DFT results

Task: estimate the r2SCAN result for K3Pt10Ge6 [Immm].
Answer: total spin moment 0.00 μB/formula unit

Q: What does r2SCAN give for titanium(III) nitride (TiN)?
A: The total spin moment is 0.00 μB/formula unit.